At the DFT (PBEsol) level, Ru₂VO₆ (space group P-42₁m) shows a lowest optical phonon frequency at Γ (imaginary shown as negative) of 124.2 cm^-1.
At the r2SCAN+U+rVV10 level, MoSeCl₃ (space group C2/c) (at T = 300 K) shows a median velocity of phonons carrying heat along the worst-conducting direction of 1.2 km/s and a κ-weighted median phonon lifetime for transport along the least conductive direction of 13 ps.
According to r2SCAN meta-GGA, lanthanum orthoborate (space group R3m) has a distance to the convex hull of 81 meV/atom, a cohesive energy per atom of 6.99 eV/atom and a ρ of 5.37 g/cc. As measured, LaBO3 (high-temperature monoclinic, P21/m) has a density of 5.06 g/cm³ (directly measured density).
At the r2SCAN meta-GGA level, Dy3Co6Sn5 (space group Immm) (remark: metallic, and in good metals electrons carry most of the heat) shows a Pugh's ratio B/G of 1.82, a longitudinal sound velocity of 4.39 km/s, a shear wave velocity of 2.47 km/s, a Debye-averaged speed of sound of 2.75 km/s, a Debye temperature of 310 K and an amorphous limit of the lattice thermal conductivity of 0.74 W/m-K.
According to r2SCAN+rVV10, amorphous (ZnO)₀.₆₄₄(MgO)₀.₂₂₆(Ga₂O₃)₀.₀₇₉(Al₂O₃)₀.₀₅₁ (remark: a learned potential made the glass) has an average Born effective charge of Al of 2.65 e, an average Born effective charge of Ga of 2.76 e, an average Born effective charge of Mg of 2.02 e, an average Born effective charge of O of -1.96 e and an average Born effective charge of Zn of 2.04 e.
According to r2SCAN+rVV10, amorphous (Ta₂O₅)₀.₈₅₂(ZrO₂)₀.₁₄₈ (remark: a learned potential made the glass) has an average Born effective charge of O of -2.53 e, an average Born effective charge of Ta of 6.28 e and an average Born effective charge of Zr of 5.51 e.
According to HSE06 hybrid DFT, monoclinic zirconium(IV) oxide (space group P2₁/c) has a low-frequency dielectric constant of 19.2. In the lab, it shows a static permittivity of 25 (monoclinic).
According to r2SCAN meta-GGA, ScInSn2 (space group P4/mmm) has an intensity reflection coefficient at 450 nm of 54 %, an intensity reflection coefficient at 550 nm of 64 %, an intensity reflection coefficient at 633 nm of 70 % and an intensity reflection coefficient at 650 nm of 70 %.
At the r2SCAN meta-GGA level, Sr₃Cd₈Ge₄ (space group I4/mmm) shows a Sr-4d N(EF) per eV per Sr atom of 0.25, a Cd-4d N(EF) per eV per Cd atom of 0.008, a Ge-4s N(EF) per eV per Ge atom of 0.020 and a Ge-4p N(EF) per eV per Ge atom of 0.32.
At the r2SCAN meta-GGA level, La₃AgGeS₇ (space group P6₃) (at T = 300 K) shows a phonon frequency at 50% of cumulative κ_lat (grain size 100 nm) of 49 cm^-1 and a phonon frequency at 90% of cumulative κ_lat (grain size 100 nm) of 100 cm^-1.
At the rVV10 level, Pb₃Zn₂Se₅ (space group R3m) (+2% (0001) biaxial strain) shows a lowest optical phonon frequency at Γ (imaginary shown as negative) of 18.28 cm^-1.
According to r2SCAN+rVV10 and r2SCAN, CuInSnSe₄ (space group I-4) has an electron polaron coupling constant α of 0.204, an electron polaron binding energy Ep of 4.7 meV, a polaron-renormalized electron effective mass of 0.11 m_e, a valence-band Fröhlich constant of 0.467 and a binding energy of the hole polaron of 11 meV.
According to r2SCAN+D3(BJ), N-site C (next to 3 In and 3 Sc) in ScInN₂ (space group C2/c) (1 out of 16) has a highest spin magnetic moment among all atomic sites of 0.402 Bohr magnetons.
According to r2SCAN+rVV10, BaLaAlTe₄ (space group P2₁/m) has a 5p-projected electron count per Ba site in the occupied bands of 6.0, a band center ε_5p − E_VBM of occupied Ba states of -13.74 eV, a 5d-projected electron count per La site in the occupied bands of 1.8, a 4f-projected electron count per La site in the occupied bands of 0.2, a band center ε_4f − E_VBM of occupied La states of -1.51 eV and a 3p-projected electron count per Al site in the occupied bands of 1.9.
According to r2SCAN meta-GGA, Ba₄SrNb₃O₁₂ (space group Im-3m) has an EFG asymmetry parameter η at the Nb site of 0.00, a magnitude of the Nb quadrupole coupling constant of 204 MHz and a highest pure quadrupole resonance frequency of niobium of 33.9 MHz.
At the r2SCAN meta-GGA level, amorphous Cu₇₂Nb₂₈ (remark: a learned potential made the glass) shows a mass density of 8.754 g/cc, a mean coordination number ⟨r⟩ of 12.287, a mean nearest-neighbour bond distance of 2.673 Å and a formation energy per atom (E_form) of 0.139 eV/atom.